Computed values

- BaMg2RhH8 in Pmmm: r2SCAN+rVV10 volume of the conventional unit cell (12 atoms) 134.9 Å³